r2SCAN+D4 predicts that TaGe2P4 in #160 has a magnetic moment of 0.0 μB/atom.
r2SCAN gives the Fe-Pd-Ag compound FePd2Ag in #123 a magnetic moment of 0.0 μB/atom.
r2SCAN+rVV10 predicts that Cs2VTe2Se in #12 has a magnetic moment of 0.0 μB/atom.
PBE predicts that the potassium gadolinium fluoride K3GdF6 in #14 has a magnetic moment of 0.7 μB/atom.
r2SCAN gives Ta3C2S in R3m a magnetic moment of 0.0 μB/atom.
r2SCAN gives the Ca-Fe-Al compound CaFe2Al10 in #63 a magnetic moment of 0.1 μB/atom.
r2SCAN+rVV10 gives KVBrCl6 in #5 a magnetic moment of 0.1 μB/atom.
r2SCAN gives the titanium molybdenum boride TiMo3B8 in #6 a magnetic moment of 0.0 μB/atom.
r2SCAN+U predicts that the cobalt neptunium fluoride CoNpF6 in #12 has a magnetic moment of 0.0 μB/atom.
r2SCAN+rVV10 gives the Y-Co-Bi compound Y5CoBi2 in #62 a magnetic moment of 0.0 μB/atom.
HSE06 predicts that the calcium copper tin sulfide CaCu2SnS4 in #152 has a magnetic moment of 0.0 μB/atom.
LDA (VWN) predicts that the Mn-Co-Al-Ga compound MnCo2Al2Ga2 in #99 has a magnetic moment of 0.2 μB/atom.